With TPSS, we obtain for BaCaNiSbO6 (space group F-43m) a unit cell volume (Z = 4) of 495.3 Å³.
Calculations on monoclinic ZnMoO4 (space group #15) with r²SCAN+rVV10 yield a unit cell volume (Z = 4) of 280.3 Å³ and a volume per atom of 11.68 Å³.